First-principles data

- inverse Heusler Fe2CoSi (F-43m): DFT-r2SCAN unit cell volume (Z = 4) 172.5 Å³